Calculated properties

With PET-OMAD-S (machine-learned potential), we obtain for SrCu2Si2 (I4/mmm) a formation energy of -0.40 eV per atom. With PBE, we obtain for orthorhombic Sn2TeS (Pmn21, no. 31) a formation energy of -0.33 eV per atom. With r2SCAN+rVV10, we obtain for RbCaI3 (Pnma) a formation energy of -1.82 eV per atom. Calculations on monoclinic NbO4Cl (Pc, no. 7) with r2SCAN+rVV10 yield a formation energy of -1.53 eV per atom.